DFT results

scandium bromide (R$\bar{3}$)
functional: r²SCAN+rVV10 and r²SCAN
hole Frohlich coupling: 3.68
hole polaron binding: 127 meV
mean longitudinal polar phonon: 33 meV